Rh2ZnGa (space group #225) was studied in r²SCAN, where its energy above hull equals 0.0 meV/atom, its cohesive energy equals 4.47 eV/atom, its states at Fermi level equals 0.27 per eV per atom, its unenhanced Sommerfeld coefficient equals 2.52 mJ/(mol K²) and its density equals 10.61 g/cm³.
TiPt3Al5 (space group #44) was studied in PBEsol+DMFT, where its electronic heat capacity coefficient γ equals 13.851 mJ/(mol K²).